* SrIn2As [Amm2]: r²SCAN+rVV10 PDOS(E_F) of strontium 4d orbitals per eV per atom of Sr 0.23, PDOS(E_F) of indium 5s orbitals per eV per atom of In 0.081, PDOS(E_F) of indium 5p orbitals per eV per atom of In 0.32, PDOS(E_F) of arsenic 4s orbitals per eV per atom of As 0.021, PDOS(E_F) of arsenic 4p orbitals per eV per atom of As 0.20